{"compound": "FrH4LiN2", "space_group": "P6_222", "method": "DFT-r2SCAN", "hole mass (in the ab plane) [m_e]": 40, "hole mass (along c) [m_e]": 1.8}